Cu₈Al (I4/mmm); r²SCAN; r2SCAN λ⟨ω²⟩ with spin-orbit correction where applied: 86 meV²; r2SCAN logarithmically averaged phonon energy ħω_log, with the spin-orbit coupling correction if any: 17.9 meV
HfZrC (C2/m); Eliashberg theory (on r²SCAN's linear response, with PBEsol's spin-orbit correction); r2SCAN λ⟨ω²⟩ with spin-orbit correction where applied: 448 meV²; Allen–Dynes logarithmic average frequency: 20.5 meV